Q: What does DFT-PBE give for trigonal ordered Cd$_{0.75}$Hg$_{0.25}$Se$_{0.5}$Te$_{0.5}$ in P3m1?
A: The conventional cell volume (8 atoms) is 263.0 Å³ and the volume per atom is 32.88 Å³.

Task: estimate the PBE+U result for rhombohedral potassium iron palladium oxide K$_{2}$Fe$_{3}$PdO$_{6}$ in R$\bar{3}$m.
Answer: conventional cell volume (hexagonal axes, 36 atoms) 612.0 Å³

Task: estimate the DFT-r2SCAN result for Co6Li2CdSi3 in Cmmm.
Answer: conventional cell volume (24 atoms) 270.3 Å³ and volume per atom 11.26 Å³

Q: What does PET-OMat-S (machine-learned potential) give for monoclinic magnesium arsenide MgAs$_{2}$ in P2$_{1}$/m?
A: The conventional cell volume is 136.2 Å³ and the number of formula units Z is 2.

Task: estimate the r²SCAN+rVV10 result for orthorhombic lanthanum magnesium gallium telluride LaMgGaTe$_{4}$ in Ama2.
Answer: conventional cell volume 894.9 Å³ and number of atoms in the cell 28

Q: What does DFT-r2SCAN give for orthorhombic niobium molybdenum oxide Nb$_{3}$Mo$_{2}$O$_{12}$ in Pbcn?
A: The conventional cell volume is 1206 Å³ and the number of atoms in the cell is 68.

Q: What does DFT-r2SCAN give for rhombohedral AgAl intermetallic in R$\bar{3}$m?
A: The conventional cell volume (hexagonal axes) is 98.82 Å³ and the number of formula units Z is 3.

Q: What does DFT-PBEsol give for monoclinic ordered Sn$_{0.5}$Ge$_{0.25}$Si$_{0.25}$O$_{2}$ in Pm?
A: The conventional cell volume (12 atoms) is 124.2 Å³ and the volume per atom is 10.35 Å³.

Q: What does DFT-r2SCAN give for rhombohedral cadmium selenide CdSe in R3m?
A: The conventional cell volume (hexagonal axes, Z = 15) is 865.8 Å³ and the volume per atom is 28.86 Å³.

Task: estimate the DFT-r2SCAN result for Fe5Pt3 in Cmmm.
Answer: conventional cell volume 217.0 Å³ and number of atoms in the cell 16

Q: What does PET-OMat-S (machine-learned potential) give for tetragonal Ti$_{3}$ZnCo$_{2}$ intermetallic in P4/mmm?
A: The conventional cell volume (Z = 1) is 83.93 Å³.

Q: What does vdW-DF2 give for Cd3PbTe4 in Pm-3m?
A: The conventional cell volume is 275.9 Å³ and the number of atoms in the cell is 8.

Task: estimate the DFT-PBEsol result for NiAs-type MoN in P6$_{3}$/mmc.
Answer: conventional cell volume 39.19 Å³ and number of formula units Z 2

Task: estimate the rev-vdW-DF2 result for ZrOI2 in R3m, rhombohedral.
Answer: conventional cell volume (hexagonal axes) 289.7 Å³ and number of atoms in the cell 12

Task: estimate the DFT-PBE result for tetragonal tin oxide SnO$_{2}$ in P4$_{2}$/nmc.
Answer: conventional cell volume (Z = 2) 72.73 Å³

Task: estimate the DFT-PBEsol result for rhombohedral Ba$_{2}$Pt intermetallic in R$\bar{3}$m.
Answer: conventional cell volume (hexagonal axes, Z = 3) 382.6 Å³

Q: What does DFT-r2SCAN give for tetragonal magnesium ruthenium oxide MgRu$_{2}$O$_{6}$ in P4$_{2}$/mnm?
A: The conventional cell volume is 191.2 Å³ and the number of atoms in the cell is 18.

Task: estimate the SevenNet-l3i5+D3(BJ) (machine-learned potential) result for orthorhombic barium tantalum oxide BaTa$_{2}$O$_{6}$ in Pbam.
Answer: conventional cell volume 252.7 Å³ and number of atoms in the cell 18

Task: estimate the AM05 result for tetragonal IrIn$_{2}$ intermetallic in P4/mmm.
Answer: conventional cell volume (3 atoms) 59.85 Å³

Task: estimate the MACE-MPA-0 (machine-learned potential) result for tetragonal magnesium cobalt platinum carbide Mg$_{2}$Co$_{3}$Pt$_{3}$C$_{2}$ in P$\bar{4}$m2.
Answer: conventional cell volume 125.4 Å³ and number of atoms in the cell 10

Task: estimate the r²SCAN+rVV10 result for monoclinic cesium indium bromide CsInBr$_{3}$ in P2$_{1}$/c.
Answer: conventional cell volume 738.0 Å³ and number of atoms in the cell 20

Task: estimate the r²SCAN+SOC result for Ta2NbB4 in Immm.
Answer: conventional cell volume 144.9 Å³ and number of atoms in the cell 14

Q: What does PET-MAD-S 1.6+D3(BJ) (machine-learned potential) give for tetragonal AgGa$_{3}$As$_{2}$Se$_{2}$ in P$\bar{4}$m2?
A: The conventional cell volume (Z = 1) is 188.0 Å³.

Q: What does PET-MAD-S 1.6 (machine-learned potential) give for rhombohedral indium aluminum arsenide In$_{3}$AlAs$_{4}$ in R3m?
A: The conventional cell volume (hexagonal axes) is 647.4 Å³, the number of formula units Z is 3 and the volume per atom is 26.97 Å³.